Simulation summary

formula; symmetry; case; functional; remark; theoretical E_g [eV]; experimental value
Mg2Cu3Au4; C2/m; -; r²SCAN; -; 0.00; -
orthorhombic Ga₂Na₂SiS₆; Fdd2; -; HSE06; -; 4.02; band gap = 3.93 eV (orthorhombic)
orthorhombic RuFeHo; Imma; -; r²SCAN; 4f levels left out; 0.00; -
Rb2CaCl2Br2; I4/mmm; -; DD-RSH-CAM; -; 7.81; -
Cd2Zn5O7; R3m; on the lattice of Mg2Zn5O7; HISS; -; 1.92; -
In2CrCl2F2; P-1; -; HSE06; -; 2.49; -
monoclinic Nb₂CaO₆; C2/m; +1% biaxial strain in the (001) plane; HSEsol; -; 5.29; -
triclinic C₁₁H₈O₃; P1̄; -; HSE06; -; 3.75; -
monoclinic Zn₃Mg₂Se₃TeS; Cm; -; HSE06; -; 2.17; -
monoclinic Al₂GaIn₅N₂P₆; Cm; +2% uniaxial strain along [001], other dimensions held; HSE06; -; 0.00; -
rhombohedral SrRb₄Cl₆; R3̄c; -; r2SCAN+rVV10; -; 5.61; -
monoclinic Sn₃Ti₄ZrO₁₆; Pc; -; r²SCAN; -; 3.08; -